{"formula": "In3Ga3Sb2As2P2", "sg": "Cm", "xc": "HSE12", "unit cell volume (24 atoms) [Å³]": 632.9}
{"formula": "Zn2SSe", "sg": "P3m1", "xc": "PBEsol", "unit-cell volume [Å³]": 82.83, "number of formula units Z": 1}